## Ag3Bi (space group Pmmn)
optB88-vdW results
remark: doubtful: it includes the strain energy of another functional's geometry
E_form: 0.1 eV atom⁻¹

## Tl2W3MoO12 (space group C2/m)
r2SCAN+U shifted to the HSE06 gap results
refractive index at 58° from [001] at a wavelength of 589 nm: 2.47
refractive index along the b axis at 589 nm: 2.55
refractive index at 589 nm in a direction 22° from the a axis: 2.92

## Rb2NaIrCl6 (space group P-3m1)
r2SCAN+rVV10 shifted to the HSE06 gap results
direct-transition absorption onset at α = 1 × 10⁴ cm⁻¹: 3.86 eV
computed optical absorption onset relative to E_g: 0.34 eV
direct-transition absorption onset at α = 10 × 10⁴ cm⁻¹: 5.57 eV
absorption coefficient at 589 nm from direct transitions: 0.00 per μm
limiting efficiency of a 0.5-micrometre-thick solar cell based on the direct absorption spectrum: 0.3 %

## Y6MgIn5(001) (space group Cmmm, no. 65), terminated by 3 Y over 3 In and, on the other side, terminated by MgIn2 over 3 Y
r²SCAN results
average surface energy: 1.20 J/m^2
isotropic part of the mean tensile surface stress: 1.1 N/m

## Sc3ZrSb4 (space group Cmmm, no. 65)
r2SCAN+rVV10 results
Sc 3d partial density of states at the Fermi level per eV per Sc atom: 0.36
Zr 4d partial density of states at the Fermi level per eV per Zr atom: 0.81
Sb 5s partial density of states at the Fermi level per eV per Sb atom: 0.003
Sb 5p partial density of states at the Fermi level per eV per Sb atom: 0.093

## CsNpAu2Sb2 (space group P-3m1, no. 164)
r2SCAN+rVV10 results
total magnetic moment per atom: 0.7 μB per atom

## BaCuP (space group P-6m2), at 300 K
r²SCAN results
κ_lat (a axis): 3.7 W m-1 K-1
b-axis lattice thermal conductivity: 3.7 W m-1 K-1
lattice thermal conductivity along the c axis: 5.6 W m-1 K-1

## P42/mnm RuO2(101) on I4/mcm CoSn2(110)
r2SCAN+rVV10 results
work of separation: 1.92 J/m^2
shortest interatomic distance across the interface: 1.85 Å
work function difference (RuO2 minus CoSn2): 0.881 eV

## La4ZnGaN (space group Cmcm, no. 63)
r²SCAN results
small-sphere absorption in water over the 400–700 nm range: 20 μm²/μm³
small-sphere absorption in water over the 700–1350 nm range: 4.7 μm²/μm³

## BaNbF6 (space group P-1)
r²SCAN results
hull distance: 33 meV per atom
cohesive energy: 5.39 eV atom⁻¹
D_calc: 4.86 g cm⁻³

## dicesium trisulfide (Cs2S3) (space group Cmc21, no. 36)
r2SCAN+rVV10 results
gravimetric heat capacity at constant volume (298 K): 0.322 J/g·K

## BiInS2 (space group C2/m, no. 12), p-type conduction
r2SCAN+SOC results
remark: The undoped crystal's own electrons and holes change the coefficient by 10 μV/K or more up to 10²⁰ per cm³ at 300 K, up to 10²⁰ at 600 K and up to 10²⁰ at 900 K, and the second set's often at heavier doping and lower temperature too. Those values hang on the overlap, and on giving electrons and holes the same relaxation time. r2SCAN can close a real gap. HSE06 gives these bands no gap
thermopower at 900 K for a doping level of 1e+18 cm⁻³: 13 uV/K
thermopower at 900 K for a doping level of 1e+19 cm⁻³: 14 uV/K
thermopower at 900 K for a doping level of 1e+20 cm⁻³: 23 uV/K
thermopower at 900 K for a doping level of 1e+21 cm⁻³: 21 uV/K

## cerium scandium borate (CeSc3(BO3)4) (space group R32, no. 155), (10-11) face, terminated by O over O and B, from the bulk band edges
r2SCAN+U results
E_vac − E_CBM: 3.1 eV

## Cu3Sn4O12 (space group Im-3, no. 204)
r²SCAN results
volume magnetization μ_0M: 0.053 T
spin polarisation P(E_F): 100 %

## Zr2Ni2InSb (space group Pm, no. 6)
r²SCAN results
computed minimum direct band gap with spin-orbit coupling: 0.35 eV

## Rb2Er2TeS6 (space group C2/m)
r2SCAN+rVV10 results
remark: 4f levels left out
computed E_gap: 2.7 eV